DFT-PBEsol predicts that Nb3Cr3N (Fd-3m) has a volume of the conventional unit cell of 1464 Å³ and a number of atoms in the cell of 112.

MS-B86bl gives MgZr2Cu (P4mm) a unit cell volume (Z = 1) of 80.31 Å³.

r2SCAN+rVV10 gives zinc-blende CoO (F-43m) a volume of the conventional unit cell (Z = 4) of 90.24 Å³.

DFT-PBEsol predicts that La2IrAg (R3m) has a cell volume (hexagonal axes, Z = 3) of 334.0 Å³.

DFT-PBEsol predicts that ordered Sc0.5Ga0.5N (Pmmn) has a conventional cell volume of 82.71 Å³ and a number of atoms in the cell of 8.

DFT (LDA) gives Ga4SbAs3 (P-43m) a cell volume of 188.7 Å³ and a number of atoms in the cell of 8.

PBE+D3(BJ) gives Bi3SbTe6 (Pm) a volume of the unit cell (10 atoms) of 331.8 Å³.

r2SCAN+rVV10 gives Tl9ScTe6 (I4/m) a unit cell volume of 1015 Å³ and a number of formula units Z of 2.

HISS predicts that WNi6Sn (P4/mmm) has a conventional cell volume of 95.13 Å³ and a number of formula units Z of 1.

DFT-r2SCAN gives La2Ru2In3 (P-1) a cell volume of 164.2 Å³ and a number of atoms in the cell of 7.

DFT-PBEsol predicts that Zr2PdIrCu2In2 (P-4m2) has a unit-cell volume of 133.6 Å³ and a number of atoms in the cell of 8.

DFT-r2SCAN predicts that RuPdNi2Si8 (P4/mmm) has a cell volume V of 169.4 Å³ and a number of atoms in the cell of 12.